Computed values

crystal, space group, theory, result
TiRhPt4, No. 12, r²SCAN, Drude plasma energy ħΩ_p 4.59 eV; Fermi-surface rms average of v_F 3.88 ×10⁵ m/s; ρ·λ 9.99 ×10⁻¹⁶ Ω m²; minimum plasma frequency 4.16 eV; plasma frequency along the direction where it is highest 4.85 eV; best-axis ρλ 8.99 ×10⁻¹⁶ Ω m²
Cr2MnIr9, No. 2, r²SCAN, Drude plasma energy ħΩ_p 2.99 eV; Fermi-surface rms average of v_F 2.50 ×10⁵ m/s; ρ·λ 15.3 ×10⁻¹⁶ Ω m²; minimum plasma frequency 2.72 eV; plasma frequency along the direction where it is highest 3.26 eV; best-axis ρλ 12.7 ×10⁻¹⁶ Ω m²
Zr4CuN2, No. 63, r²SCAN, Drude plasma energy ħΩ_p 2.99 eV; Fermi-surface rms average of v_F 3.65 ×10⁵ m/s; ρ·λ 20.9 ×10⁻¹⁶ Ω m²; minimum plasma frequency 2.42 eV; plasma frequency along the direction where it is highest 3.58 eV; best-axis ρλ 15.1 ×10⁻¹⁶ Ω m²
Sr3LaFe4O12, No. 229, r2SCAN+U, Drude plasma energy ħΩ_p 3.14 eV; Fermi-surface rms average of v_F 6.46 ×10⁵ m/s; ρ·λ 33.7 ×10⁻¹⁶ Ω m²; spin polarization of the current 100 %
Mn3Sn2Se2, No. 166, r²SCAN, Drude plasma energy ħΩ_p 3.57 eV; Fermi-surface rms average of v_F 4.85 ×10⁵ m/s; ρ·λ 20.7 ×10⁻¹⁶ Ω m²; minimum plasma frequency 2.90 eV; plasma frequency along the direction where it is highest 3.86 eV; best-axis ρλ 18.2 ×10⁻¹⁶ Ω m²
Sc3Cu8Zn, R3m, r²SCAN, Drude plasma energy ħΩ_p 3.53 eV; Fermi-surface rms average of v_F 3.32 ×10⁵ m/s; ρ·λ 14.4 ×10⁻¹⁶ Ω m²; minimum plasma frequency 3.39 eV; plasma frequency along the direction where it is highest 3.78 eV; best-axis ρλ 14.4 ×10⁻¹⁶ Ω m²
Ca2Pd7GaP3, No. 119, r²SCAN, Drude plasma energy ħΩ_p 3.53 eV; Fermi-surface rms average of v_F 4.36 ×10⁵ m/s; ρ·λ 18.4 ×10⁻¹⁶ Ω m²; minimum plasma frequency 1.76 eV; plasma frequency along the direction where it is highest 4.14 eV; best-axis ρλ 13.4 ×10⁻¹⁶ Ω m²
GeSiSe3, No. 162, r2SCAN+rVV10, Drude plasma energy ħΩ_p 2.46 eV; Fermi-surface rms average of v_F 3.29 ×10⁵ m/s; ρ·λ 34.7 ×10⁻¹⁶ Ω m²; minimum plasma frequency 2.06 eV; plasma frequency along the direction where it is highest 2.64 eV; best-axis ρλ 32.7 ×10⁻¹⁶ Ω m²
Ag2AuGa8, No. 12, r²SCAN, Drude plasma energy ħΩ_p 6.04 eV; Fermi-surface rms average of v_F 9.38 ×10⁵ m/s; ρ·λ 13.4 ×10⁻¹⁶ Ω m²; minimum plasma frequency 5.08 eV; plasma frequency along the direction where it is highest 7.01 eV; best-axis ρλ 10.7 ×10⁻¹⁶ Ω m²
CaLaN, No. 129, r2SCAN+rVV10, Drude plasma energy ħΩ_p 3.02 eV; Fermi-surface rms average of v_F 4.49 ×10⁵ m/s; ρ·λ 25.9 ×10⁻¹⁶ Ω m²; minimum plasma frequency 1.42 eV; plasma frequency along the direction where it is highest 3.56 eV; best-axis ρλ 18.7 ×10⁻¹⁶ Ω m²
WFeRhPt, I-4m2, r²SCAN, Drude plasma energy ħΩ_p 4.86 eV; Fermi-surface rms average of v_F 5.64 ×10⁵ m/s; ρ·λ 12.4 ×10⁻¹⁶ Ω m²; minimum plasma frequency 4.79 eV; plasma frequency along the direction where it is highest 4.90 eV; best-axis ρλ 12.3 ×10⁻¹⁶ Ω m²
SrLa2Ga6, No. 191, r²SCAN, Drude plasma energy ħΩ_p 3.13 eV; Fermi-surface rms average of v_F 4.42 ×10⁵ m/s; ρ·λ 24.0 ×10⁻¹⁶ Ω m²; minimum plasma frequency 3.12 eV; plasma frequency along the direction where it is highest 3.13 eV; best-axis ρλ 20.2 ×10⁻¹⁶ Ω m²